Simulation summary

- Ta0.75Nb2.25B2 (No. 127), randomly substituted solid solution: DFT (r2SCAN) E_f -0.72 eV/atom
- Zr3Mn2Au (P4/mmm): DFT (r2SCAN) E_f -0.21 eV/atom
- RbTaO3 (R-3): hybrid DFT (HSE06) E_f -2.69 eV/atom
- monoclinic LiBiB2O5 (No. 15): DFT (r2SCAN) E_f -2.19 eV/atom
- Li4NI (Pbcm): DFT (r2SCAN) E_f -0.75 eV/atom
- LaNiOs (Imma): DFT (r2SCAN) E_f -0.20 eV/atom
- orthorhombic FrEuZnTe3 (francium europium zinc telluride) (No. 63): r²SCAN+rVV10 E_f -1.17 eV/atom
- trigonal BaTiP2S8 (No. 147): DFT (r2SCAN) E_f -0.95 eV/atom
- YAu4Sn (P6/mmm): DFT (r2SCAN) E_f -0.47 eV/atom
- monoclinic CuNiZn2Ge (copper nickel zinc germanide) (No. 13), 2/2 superlattice: DFT (r2SCAN) E_f -0.12 eV/atom
- rhombohedral TiTa2SnC4 (titanium tantalum tin carbide) (No. 160): DFT (r2SCAN) E_f -0.24 eV/atom
- Pt2Si (I4/mmm): AM05 E_f -0.77 eV/atom [experimental value: formation enthalpy = -213 kJ/mol (298 K)]
- tetragonal In2BP3 (No. 119): DFT-PBEsol E_f 0.05 eV/atom
- rhombohedral Ti5ON3 (No. 166): DFT (r2SCAN) E_f -1.90 eV/atom
- monoclinic AgCu7Ge8O8N8 (No. 8): r²SCANh E_f -0.64 eV/atom
- chalcopyrite zinc tin arsenide: DFT (r2SCAN) E_f -0.26 eV/atom [experimental value: formation enthalpy = -58.6 kJ/mol, or -0.152 eV/atom]